Formula & Symmetry & Case & Method & Electronic specific heat coefficient C$_{el}$/T [mJ/(mol K²)] \\
\hline
NbIr & P4/mmm & -2.4% biaxial strain in the (100) plane, other dimensions held & PBEsol+DMFT & 3.862 \\
monoclinic Mg$_{2}$Fe$_{2}$Ge$_{2}$N & C2/m, No. 12 & +0.5% biaxial strain in the (010) plane & PBEsol+DMFT & 12.131 \\
orthorhombic Ti$_{5}$Ga & Cmmm, No. 65 & - & PBEsol+DMFT & 25.536 \\
tetragonal MgZrNi$_{2}$ & P4/mmm, No. 123 & - & PBEsol+DMFT & 7.340 \\